Simulation summary

Ho2Rh3Ge5 (space group Ibam) by r2SCAN (remark: 4f moments left out) -> total magnetic moment per atom 0.00 μB/atom
NiGe (space group C2/m) by LDA (remark: doubtful: it includes the strain energy of another functional's geometry) -> E_f -0.25 eV atom⁻¹
ordered InBr2I0.5Cl0.5 (space group Cm) by r2SCAN+D3(BJ) -> lowest zone-centre optic mode frequency (negative when imaginary) 52.32 1/cm
Ag2Zn2TeO6 (space group C2/m), (010) surface plane, 4.6 Å thick film by LDA -> E_vac − E_CBM 4.62 eV
Mn6Si5 (space group Ibam) by r2SCAN -> total magnetic moment per atom 1.37 μB/atom
TiIr2Cu (space group P4/mmm), neutral Ir vacancy, 32-atom cell, from the pure elements by HSE06 (remark: doubtful: it includes the strain energy of another functional's geometry) -> formation enthalpy 2.02 eV
C12H30Cl3CoN6 (space group R-3) by r2SCAN+rVV10 -> mean atoms-in-molecules (AIM) charge on N -1.07 e, mean atoms-in-molecules (AIM) charge on H 0.14 e, mean atoms-in-molecules (AIM) charge on Co 1.23 e, mean atoms-in-molecules (AIM) charge on C 0.28 e, mean atoms-in-molecules (AIM) charge on Cl -0.79 e
C16H13N3O4 (space group P-1) by r2SCAN+rVV10 -> closest H–N contact distance 1.01 Å, closest C–H contact distance 1.08 Å, closest C–N contact distance 1.16 Å, closest C–O contact distance 1.23 Å, closest O–N contact distance 1.23 Å, distance between nearest carbon atoms 1.35 Å
ordered ZrSe1.5S1.5 (space group Pm) by r2SCAN+rVV10 and r2SCAN (remark: signs depend on the cell's orientation) -> piezoelectric coefficient e31 0.02 C/m², piezoelectric coefficient e32 0.02 C/m², piezoelectric coefficient e33 0.04 C/m², piezoelectric coefficient e35 0.00 C/m²
Nb4Mn2FeBe6 (space group R-3m) by r2SCAN -> total magnetic moment per atom 0.00 μB/atom
TlPt2S3 (space group P-3m1), at 300 K by r2SCAN -> median heat-carrier speed in the most thermally conductive direction 1.3 km/s, median lifetime of heat-carrying phonons along the direction of highest thermal conductivity 13 ps
WB4 (space group P63/mmc) by r2SCAN, from the Fermi surface -> mean plasma energy ħω_p 3.33 eV
Cu2Ga5O2N (space group C2/m) by r2SCAN -> V/N 12.6 Å³/atom
Si(110) on top of RuSb2(110) by r2SCAN+rVV10 -> work per unit area to separate the interface into two free surfaces 1.58 J/m2, minimum atom–atom distance between film and substrate 2.52 Å, interfacial dipole energy 0.592 eV
CsHB2P2O9 (space group P21/c) by r2SCAN -> E_f -2.38 eV atom⁻¹
K4NaU3O12 (space group Im-3m) by r2SCAN -> mean Bader basin volume V_Bader of K 19.2 Å3, mean Bader basin volume V_Bader of Na 8.6 Å3, mean Bader basin volume V_Bader of U 14.1 Å3, mean Bader basin volume V_Bader of O 16.2 Å3
PtInF6 (space group P-1), T = 300 K by r2SCAN -> cubic force at classical thermal amplitudes (% of harmonic) 21, percentage contribution of four-phonon processes to the scattering of heat-carrying phonons 15, coherences' conductivity κ_C as a percentage of total lattice thermal conductivity 6
K2BeF4 (space group Pnma) by r2SCAN shifted to the HSE06 gap -> refractive index n (λ → ∞) 1.39, ε_∞ 1.92, refractive index at 589 nm 1.39, Δn(λ → ∞) 0.005, birefringence at a wavelength of 589 nm 0.005, Abbe no. 130
LuPa2O6 (space group Immm) by r2SCAN -> free-carrier plasma energy without interband screening 1.35 eV, smallest principal value of unscreened ħω_p 0.91 eV, lowest bulk plasmon energy 1.31 eV, width of the transparency window above the plasmon 3.22 eV, solar energy absorption of an opaque layer 83 %, visible light transmittance of a 10 nm film 94 %
LaHf2F11 (space group Ibam) by r2SCAN -> mean Bader basin volume V_Bader of La 17.7 Å3, mean Bader basin volume V_Bader of Hf 9.6 Å3, mean Bader basin volume V_Bader of F 15.0 Å3
Sr6ZnIn3 (space group P21/m) by r2SCAN -> bare plasma frequency ω_pl 1.33 eV, rms band velocity at the Fermi level 2.50 ×10⁵ m/s, product of electrical resistivity ρ and carrier mean free path λ 74.2 ×10⁻¹⁶ Ω m², smallest intraband plasma frequency 1.01 eV, highest plasma frequency ω_p in any direction 1.65 eV, ρλ along the most favorable axis 49.0 ×10⁻¹⁶ Ω m²
ordered Pt3In0.75Ga0.25 (space group P4/mmm) by r2SCAN -> absorptive part of the interband relative permittivity at 0.5 eV 28, absorptive part of the interband relative permittivity at 0.75 eV 29, absorptive part of the interband relative permittivity at 1 eV 29, absorptive part of the interband relative permittivity at 1.25 eV 24, absorptive part of the interband relative permittivity at 1.5 eV 26, absorptive part of the interband relative permittivity at 2 eV 41
ScZr2 (space group C2/m) by r2SCAN -> absorptive part of the interband relative permittivity at 3 eV 15, absorptive part of the interband relative permittivity at 5 eV 7.2
Mg2NbN3 (space group P21/c) by HSE06 -> calculated electronic band gap 2.29 eV
ErHg (space group Pm-3m) by r2SCAN -> total DOS at the Fermi energy calculated with SOC 0.62 per eV per atom
rutile GeO2 (space group P42/mnm) by HSE06 -> calculated electronic band gap 3.85 eV; vs expt.: band gap = 4.6 eV (rutile)
TiVRu2 (space group P4/mmm) by r2SCAN -> ratio of absorption cross-section to particle volume for a small sphere suspended in water at wavelengths of 400 to 700 nm 6.7 μm²/μm³, ratio of absorption cross-section to particle volume for a small sphere suspended in water at wavelengths of 700 to 1350 nm 3.6 μm²/μm³
PtZn2Al (space group Pmmn) by r2SCAN -> magnitude of the Al quadrupole coupling constant 3.96 MHz, maximum aluminum nuclear quadrupole resonance (NQR) frequency 1.19 MHz
GeSe(100) on top of MgTa2O6(100) by r2SCAN+rVV10 -> work per unit area to separate the interface into two free surfaces 0.276 J/m2, minimum atom–atom distance between film and substrate 2.82 Å, interfacial dipole energy -0.123 eV
TiW2Pt (space group Ama2) by PBEsol -> lowest zone-centre optic mode frequency (negative when imaginary) 67.25 1/cm
TaGe (space group P213) by r2SCAN -> E_f -0.32 eV atom⁻¹
Ba4Ta3VO12 (space group Im-3m) by r2SCAN+U -> Ba 5p orbital occupancy per atom 5.9, E_F-referenced center of mass of the occupied Ba 5p partial DOS -14.16 eV, Ta 5d orbital occupancy per atom 2.5, E_F-referenced center of mass of the occupied Ta 5d partial DOS -6.62 eV, V 3d orbital occupancy per atom 3.4, E_F-referenced center of mass of the occupied V 3d partial DOS -2.27 eV